## Ag8Zn4Bi (I4/mmm)
r²SCAN results
real relative permittivity (n² − k²) at 633 nm: -7.9
ε″(633 nm): 29

## rhombohedral SrYMg₂Au₄ (R3̄m, #166)
r²SCAN results
real relative permittivity (n² − k²) at 633 nm: -8.2
ε″(633 nm): 11

## tetragonal SrNiPtGa₂ (P4/nmm, #129)
r²SCAN results
real relative permittivity (n² − k²) at 633 nm: -10
ε″(633 nm): 15

## orthorhombic Ca₂Mg₂Zn (Cmc2₁, #36)
r²SCAN results
real relative permittivity (n² − k²) at 633 nm: -15
ε″(633 nm): 11

## Ca2Ge2Bi (Cmmm)
r²SCAN+rVV10 results
real relative permittivity (n² − k²) at 633 nm: 3.9
ε″(633 nm): 12

## monoclinic Sc₂Pd₃Ag₄ (C2/m, #12)
r²SCAN results
real relative permittivity (n² − k²) at 633 nm: 4.1
ε″(633 nm): 15

## rhombohedral Sc₄NiPd₂Zn (R3̄m, #166)
r²SCAN results
real relative permittivity (n² − k²) at 633 nm: -2.8
ε″(633 nm): 7.6

## tetragonal Hf₂ZrPt (P4/mmm, #123)
r²SCAN results
real relative permittivity (n² − k²) at 633 nm: -11
ε″(633 nm): 26

## tetragonal CrCo₅Al₄ (P4/mmm, #123)
r²SCAN results
real relative permittivity (n² − k²) at 633 nm: 6.3
ε″(633 nm): 18

## monoclinic Sr₂GaGe (P2₁/m, #11)
r²SCAN results
real relative permittivity (n² − k²) at 633 nm: 9.4
ε″(633 nm): 16

## tetragonal IrAuZn₂ (P4/mmm, #123)
r²SCAN results
real relative permittivity (n² − k²) at 633 nm: -11
ε″(633 nm): 21

## BaIr2Ge2 (I4/mmm)
r²SCAN results
real relative permittivity (n² − k²) at 633 nm: 1.5
ε″(633 nm): 15

## monoclinic Y₃Pt₄Ga₇ (C2/m, #12)
r²SCAN results
real relative permittivity (n² − k²) at 633 nm: -7.1
ε″(633 nm): 20

## orthorhombic Ti₂ZnGe₃ (Amm2, #38)
r²SCAN results
real relative permittivity (n² − k²) at 633 nm: 7.8
ε″(633 nm): 24

## cubic Sc₆Ti₇Ni₁₆ (Fm3̄m, #225)
r²SCAN results
real relative permittivity (n² − k²) at 633 nm: 3.7
ε″(633 nm): 28

## cubic ScZrFeNi (F4̄3m, #216)
r²SCAN results
real relative permittivity (n² − k²) at 633 nm: -0.35
ε″(633 nm): 19